Computed values

| Crystal | Space group | Case | Theory | Result |
|---|---|---|---|---|
| C2H6CdO6 | P2_1/c, no. 14 | - | r²SCAN+rVV10 | hole mass parallel to the c-axis 1.5 mₑ; b-axis hole mass mh,b 3.3 mₑ |
| Hg-1223 (Ba2Ca2Cu3HgO8) | - | temperature: 300 K | r2SCAN | cubic force at classical thermal amplitudes (% of harmonic) 20; four-phonon share of heat-carrying phonon scattering in per cent 10; coherence contribution to lattice thermal conductivity in percent 10 |
| Ag(111) on BaO-ended BaTiO3(001) (cubic perovskite structure) | - | - | r²SCAN+rVV10 | interfacial separation 3.20 Å |
| Ag2HgRhF8 | P2/m, no. 10 | - | r2SCAN | magnetization 0.065 T; spin polarisation P(EF) -98 % |